amorphous Sb0.17Te0.51Se0.32 by r2SCAN+rVV10 (remark: a learned potential made the glass) → density 5.477 g/cm³, Young's modulus 19.634 GPa, mean coordination 2.437, mean bond length 2.742 Å, formation energy 0.006 eV/atom